Compound & Space group & Functional & Result \\
\hline
GaAl$_{5}$As$_{6}$ & Pmm2 & r²SCAN+D3(BJ) & unit-cell volume (12 atoms) 271.6 Å³; volume per atom 22.63 Å³ \\
beta-trisilicon tetranitride & P6$_{3}$/m & r²SCAN+D3(BJ) & unit cell volume (Z = 2) 144.5 Å³ \\
Ti$_{2}$NiSi$_{2}$ & P4/mbm & DFT-r2SCAN & volume of the conventional unit cell 137.3 Å³; number of atoms in the cell 10 \\
CaLaNiMoO$_{6}$ & Pc & r²SCAN+U & unit-cell volume (20 atoms) 241.2 Å³ \\
scandium orthoaluminate & R32 & DFT-PBEsol & volume of the conventional unit cell (hexagonal axes, Z = 12) 604.3 Å³; volume per atom 10.07 Å³ \\
GdCo$_{3}$B$_{2}$ & P6/mmm & DFT-HSE06 & unit cell volume 64.72 Å³; number of formula units Z 1 \\
MgHg$_{3}$SeTe$_{3}$ & P4/mmm & DFT-PBEsol & unit-cell volume 207.4 Å³; number of atoms in the cell 8 \\
zinc-blende germanium carbide & - & GFN1-xTB (tight binding) & unit cell volume (8 atoms) 99.36 Å³; volume per atom 12.42 Å³ \\